crystal  space group  system  method  energy of substitution [eV]
Nb₃Ti₁₃  Amm2, no. 38  point defect Mo_Ti (site 1 of 7), 1 in every 26 substituted  DFT (r2SCAN)  -0.2